Computed values

At the HSE06+SOC level, electrons in CaZnAs [C2/m] shows a largest ratio of power factor to scattering time at 300 K with a thermopower of at least 100 μV/K in magnitude of 4.7 ×10¹⁰ W/(m K² s). At the r²SCAN level, Ag<sub>3</sub>FeF<sub>8</sub>(110) surface [P1] (outermost layer 2 F, subsurface F and F, from the bulk band edges) shows a surface electron affinity (EA) of 8.18 eV. According to r2SCAN+SOC, sillenite Bi<sub>25</sub>FeO<sub>40</sub> [P23] has an iron orbital moment m<sub>orb</sub> for S ∥ a of 0.012 μ_B. According to HSE06, LaRuGe3 [I4mm] has a calculated VBM–CBM gap of 0.00 eV. According to r2SCAN+rVV10 and r2SCAN, AgIn<sub>4</sub>AlTe<sub>8</sub> [P-42m] (remark: signs depend on the cell's orientation) has an e<sub>14</sub> of -0.15 C/m2 and an e<sub>36</sub> of -0.20 C/m2. According to r²SCAN, SrPt<sub>2</sub>Zn<sub>2</sub> [P4/nmm] has a formation enthalpy of -0.76 eV atom⁻¹. At the r2SCAN+rVV10 with HSE06 band edges level, F on O's site in V2O5 [C2/m] (site 4i at 0.15 0 0.48) (remark: further charges may be stable) shows a ZPL position for hole capture by a center of charge 0 of 2.62 eV, a relaxation energy E<sub>rel</sub> (hole capture, initial charge 0) of 0.38 eV, an average vibrational quantum for hole capture by a center of charge 0 of 82 meV, a HR factor S, lower limit (h⁺ capture, charge state 0) of 4.7, a classical barrier for nonradiative hole capture in charge state 0 of 3.26 eV and a PL band maximum ħω_max for radiative capture of a VBM hole in charge state 0 of 2.24 eV. According to r2SCAN+rVV10 and r2SCAN, Ba<sub>2</sub>SiTe<sub>2</sub>S<sub>2</sub> [P2<sub>1</sub>/m] has a strongest infrared line wavenumber of 381 cm^-1, an IR intensity of the most intense mode of 457 km/mol, a combined IR intensity of all vibrational modes of 1880 km/mol and a highest longitudinal-optic (LO) polar mode frequency of 527 cm^-1. At the PBEsol level, Ce<sub>2</sub>Mn<sub>2</sub>SiGe [P4mm] shows an average DOS within approximately ±0.4 eV of the Fermi level of 2.042 states/eV per atom, a highest Gamma-point phonon wavenumber of the calculated cell of 366.0 cm^-1 and a ΔH<sub>mix</sub> relative to CeMnSi (P4/nmm) and CeMnGe (P4/nmm) of 2.227 meV per atom. At the r2SCAN shifted to the HSE06 gap level, NaCu2AsSe4 [I-42m] shows a zero-frequency electronic refractive index of 3.12, a high-frequency dielectric constant of 9.72, a real refractive index (589 nm) of 2.72, a static electronic birefringence of 0.066, a birefringence at 589 nm of 0.593 and a direct optical absorption onset E<sub>onset</sub> at 1 μm⁻¹ of 1.29 eV. At the HSE06 level, a Ge-site vacancy (V<sub>Ge</sub>) in Mg<sub>2</sub>GeSiN<sub>4</sub> [Pmn2<sub>1</sub>] shows a (4+/3+) level relative to the valence band maximum of 0.22 eV, a (4+/3+) level's depth below the conduction band minimum of 3.74 eV, a (3+/2+) level relative to the valence band maximum of 0.67 eV, a (3+/2+) level's depth below the conduction band minimum of 3.30 eV, a (2+/+) level relative to the valence band maximum of 1.47 eV and a (2+/+) level's depth below the conduction band minimum of 2.50 eV. At the PBE0 level, the vacancy-Ca pair (V<sub>O</sub>–Ca<sub>Hf</sub>) in monoclinic HfO<sub>2</sub> shows a metastable (+/0) level relative to the valence band maximum of 0.93 eV.